{"formula": "NiMnFeS3", "sg": "No. 11", "xc": "r2SCAN+rVV10", "magnetic moment [μB per atom]": 0.00}
{"formula": "chalcopyrite CdGeP2", "sg": "I-42d", "case": "at 300 K", "xc": "DFT-r2SCAN", "median MFP of heat-carrying phonons [nm]": 340, "median group speed of heat-conducting phonon modes [km s⁻¹]": 2.6, "median phonon scattering time for heat-carrying modes [ps]": 120}
{"formula": "Mg2In3Sn4", "sg": "No. 12", "xc": "DFT-r2SCAN", "electron occupation of the 5s subshell per indium atom": 1.4, "E_F-referenced center of mass of the occupied In 5s partial DOS [eV]": -4.79, "electron occupation of the 5p subshell per indium atom": 1.8, "E_F-referenced center of mass of the occupied In 5p partial DOS [eV]": -3.59, "electron occupation of the 5s subshell per tin atom": 1.6, "E_F-referenced center of mass of the occupied Sn 5s partial DOS [eV]": -7.01}
{"formula": "Ba3Sc(CO3)F7", "sg": "No. 63", "case": "vacancy on the F sublattice (V_F), 16h position, fractional coordinates 0.12, 0.24, 0.5", "xc": "r2SCAN with HSE06 band edges", "E_ZPL (hole capture, initial charge 0) [eV]": 5.77, "lattice reorganization energy λ (h⁺ capture, initial q = 0) [eV]": 1.54, "average vibrational quantum for hole capture by a center of charge 0 [meV]": 44, "lower-bound Huang-Rhys factor for capture of a hole by the defect with charge 0": 35.4, "classical NMP hole-capture barrier (initial charge state 0) [eV]": 2.90, "emission maximum assuming radiative hole capture by a center of charge 0 [eV]": 4.23}
{"formula": "Fe6Ge2N", "sg": "No. 123", "xc": "DFT-r2SCAN", "slope of ln(magnetic moment) vs. ln(volume)": 0.80, "K [GPa]": 155}
{"formula": "Tl3Pu2ZrTe6", "sg": "No. 12", "xc": "r2SCAN+rVV10", "volume [Å3/atom]": 33.9}
{"formula": "orthorhombic GdInO3", "xc": "r2SCAN and HSE06", "highest polar LO phonon frequency [1/cm]": 648}
{"formula": "TiAl(101) on Ti-ended Ti2AlN(0001) (211 MAX structure)", "xc": "r2SCAN+rVV10", "ideal work of separation (W_sep) [J/m²]": 4.16, "min(W_sep, 2γ_metal) [J/m²]": 4.09, "contact angle [°]": 0, "metal–substrate distance [Å]": 2.34}
{"formula": "SrPt2", "sg": "Fd-3m", "xc": "DFT-r2SCAN", "electron–phonon coupling constant λ": 0.54, "percentage of the electron-phonon coupling constant λ from the three lowest branches [%]": 28, "SC transition temperature (Tc) [K]": 1.2, "T_c (anisotropic) [K]": 1.5, "McMillan T_c [K]": 1.3, "Allen-Dynes superconducting critical temperature [K]": 1.3, "observed": "superconducting temperature = 0.7 K (C15)"}
{"formula": "Y2Ti4Co3N3", "sg": "No. 15", "xc": "DFT-r2SCAN", "avg. Bader charge (Y) [e]": 1.66, "avg. Bader charge (Ti) [e]": 1.47, "avg. Bader charge (Co) [e]": -1.21, "avg. Bader charge (N) [e]": -1.86}
{"formula": "LaPuBr6", "sg": "No. 148", "xc": "r2SCAN+rVV10 shifted to the HSE06 gap", "photon energy at which the direct absorption coefficient reaches 1 μm⁻¹ [eV]": 5.06, "calculated E_onset − E_g [eV]": 1.74, "photon energy at which the direct absorption coefficient reaches 10 μm⁻¹ [eV]": 5.29, "α_dir(589 nm) [per μm]": 0.00, "limiting efficiency of a 0.5-micrometre-thick solar cell based on the direct absorption spectrum [%]": 0.3}
{"formula": "GaGeS", "sg": "R-3m", "xc": "r2SCAN+rVV10", "shear modulus μ [GPa]": 26.5, "Young's modulus E [GPa]": 65.7, "Poisson's ratio (μ)": 0.24, "ρ [g/cm^3]": 4.36, "K [GPa]": 36.6, "universal elastic anisotropy index": 1.9}
{"formula": "HgZnSeS", "sg": "No. 160", "xc": "r2SCAN + SOC", "remark": "The undoped crystal's own electrons and holes change the coefficient by 10 μV/K or more up to 10¹⁸ per cm³ at 600 K and up to 10¹⁹ at 900 K, and the second set's often at heavier doping and lower temperature too. Those values hang on the gap, and on giving electrons and holes the same relaxation time. r2SCAN usually makes a gap too narrow. HSE06 gives these bands a gap of 1.18 eV", "Seebeck coefficient S of the undoped material at 600 K [μV/K]": -382, "Seebeck coefficient S of the undoped material at 900 K [μV/K]": -241}
{"formula": "BaPtZnIn2", "sg": "No. 129", "xc": "DFT-r2SCAN", "average atomic basin volume of barium from Bader analysis [Å3]": 26.9, "average atomic basin volume of platinum from Bader analysis [Å3]": 29.6, "average atomic basin volume of zinc from Bader analysis [Å3]": 21.5, "average atomic basin volume of indium from Bader analysis [Å3]": 23.6}
{"formula": "Ag5PS4Cl2", "sg": "Amm2", "case": "holes", "xc": "HSE06 + SOC", "thermopower at 600 K for a doping level of 1e+18 cm⁻³ [μV/K]": 724, "thermopower at 600 K for a doping level of 1e+19 cm⁻³ [μV/K]": 525, "thermopower at 600 K for a doping level of 1e+20 cm⁻³ [μV/K]": 328, "thermopower at 600 K for a doping level of 1e+21 cm⁻³ [μV/K]": 146}
{"formula": "In12Ga6Ge", "sg": "No. 148", "xc": "DFT-r2SCAN", "abs(C_Q) for Ge [MHz]": 28.1, "highest NQR transition frequency for Ge [MHz]": 4.69}